DFT results

InBi2 (I4/mmm) by r2SCAN+rVV10 => calculated band gap in the presence of spin-orbit coupling 0.00 eV
monoclinic RhSbTe4 (P2/m) by HSE06 => calculated band gap in the presence of spin-orbit coupling 0.00 eV
AlNb0.5Ta0.5O4 (C2/m), random alloy by HSE06 => calculated band gap in the presence of spin-orbit coupling 5.27 eV, calculated lowest direct bandgap 5.58 eV, calculated bowing parameter b of the energy gap 0.76 eV
orthorhombic In2SnSiP4 (Fmm2) by HSE06 => calculated band gap in the presence of spin-orbit coupling 0.00 eV
monoclinic RhTiTe4 (C2/m) by r2SCAN+rVV10 => calculated band gap in the presence of spin-orbit coupling 0.00 eV
orthorhombic SrAu2Bi4 (Cmmm) by r2SCAN+rVV10 => calculated band gap in the presence of spin-orbit coupling 0.00 eV
orthorhombic Sc4CBiSb (Cmcm) by r2SCAN => calculated band gap in the presence of spin-orbit coupling 0.00 eV
orthorhombic ZrW2B4 (Immm) by r2SCAN => calculated band gap in the presence of spin-orbit coupling 0.00 eV
Np2Be4AlSi3 (P-4m2) by r2SCAN => calculated band gap in the presence of spin-orbit coupling 0.00 eV
tetragonal NbNi15Sn4 (P4/mmm) by r2SCAN => calculated band gap in the presence of spin-orbit coupling 0.00 eV
monoclinic Y2Te (C2/m) by r2SCAN+rVV10 => calculated band gap in the presence of spin-orbit coupling 0.00 eV
Y5Pt2As (I4/mcm) by r2SCAN => calculated band gap in the presence of spin-orbit coupling 0.00 eV
orthorhombic FeIr2 (Cmcm) by r2SCAN => calculated band gap in the presence of spin-orbit coupling 0.00 eV
rhombohedral LaMg2Au4Zn (R-3m) by r2SCAN => calculated band gap in the presence of spin-orbit coupling 0.00 eV
Fe5Rh2Pt5 (C2/m) by r2SCAN => calculated band gap in the presence of spin-orbit coupling 0.00 eV
In0.25Sc0.75TaO4 (P2/c), configurationally random alloy by HSE06 => calculated band gap in the presence of spin-orbit coupling 5.62 eV
Ca3Pt3CuAs4 (Pmmm) by r2SCAN => calculated band gap in the presence of spin-orbit coupling 0.00 eV
FrEu2Cr2F11 (I4/mmm) by r2SCAN+U => calculated band gap in the presence of spin-orbit coupling 0.00 eV
cubic TiFeRuIr (F-43m) by r2SCAN => calculated band gap in the presence of spin-orbit coupling 0.00 eV
rhombohedral Pt3Se2 (R32) by HSE06 => calculated band gap in the presence of spin-orbit coupling 0.00 eV
Sb1.25Bi0.75Se3 (Pnma), random alloy by HSE06 => calculated band gap in the presence of spin-orbit coupling 1.14 eV, calculated bowing parameter b of the energy gap 0.13 eV, bowing parameter with spin-orbit coupling 0.43 eV